Simulation summary

Crystal; Space group; Theory; E_f [eV atom⁻¹]
HfPtZn2; F-43m; hybrid DFT (HSE06); -0.65
AuO(OH); P-1; DFT (r2SCAN); -0.46
TeS4O14; P21/c; r2SCAN+rVV10; -1.21
Cs5OCl2F; Cmc21; r2SCAN+rVV10; -2.06
Mn6Ge2CN; P-4m2; DFT (r2SCAN); -0.26
MnNi3Pt4; Pmma; DFT (r2SCAN); -0.25
NaInHfF6; P312; DFT (PBEsol); -3.06
Ag2HgSiS3Se; Cm; DFT (PBEsol); -0.32
Hf2RhZn; Fm-3m; PET-OMAD-S (machine-learned potential); -0.48
TeSe5; C2; rev-vdW-DF2; -0.01
ordered SrCu2Sn1.5Ge0.5; P-4m2; DFT (r2SCAN); -0.33
CsHoMnCl6; P312; r2SCAN+U+rVV10; -2.24